crystal, space group, method, result
SiSnO4, P21/c, TM, volume of the unit cell (12 atoms) 118.5 Å³
Cd3BeS2Te2, Pm, GGA-PBEsol, volume of the unit cell (Z = 1) 209.6 Å³
Sr2SnTiO6, P4/mmm, revTPSS, volume of the unit cell 129.5 Å³; number of atoms in the cell 10
Sr2ZnMoO6, Fm-3m, r²SCAN, volume of the unit cell 498.0 Å³; number of formula units Z 4
RbPu2Cl7, Cmmm, r2SCAN+rVV10, volume of the unit cell 644.6 Å³; number of formula units Z 2
cristobalite-type BAsO4, -, r2SCAN+rVV10, volume of the unit cell 134.0 Å³; number of formula units Z 2; volume per atom 11.17 Å³
MgSnN2, R3m, DFT-LDA, volume of the unit cell (hexagonal axes) 164.6 Å³; number of formula units Z 3
LaNiRuB2, I-4m2, r²SCAN, volume of the unit cell 144.6 Å³; number of formula units Z 2
Sn2S3Se, P3m1, PBE+D3(BJ), volume of the unit cell 139.0 Å³; number of formula units Z 1; volume per atom 23.16 Å³
SrCd4Sn2, P42/mnm, r²SCAN, volume of the unit cell 372.3 Å³; number of atoms in the cell 14
HfSSe, P3m1, rev-vdW-DF2, volume of the unit cell (Z = 1) 69.46 Å³
Ti2Mo, P4/mmm, mBEEF, volume of the unit cell (Z = 2) 96.17 Å³
Sn2Ge2SSe7, Cm, PBE+D3(BJ), volume of the unit cell (24 atoms) 565.4 Å³
Bi2SiTeO8, P-1, r²SCAN, volume of the unit cell (Z = 1) 140.5 Å³; volume per atom 11.71 Å³
Hf2Ti2N3, R3m, DFT-LDA, volume of the unit cell (hexagonal axes) 241.8 Å³; number of formula units Z 3
ZnSiN2, R-3m, PET-OMat-S (machine-learned potential), "volume of the unit cell (hexagonal axes, 12 atoms) 105.5 Å³; volume per atom 8.793 Å³"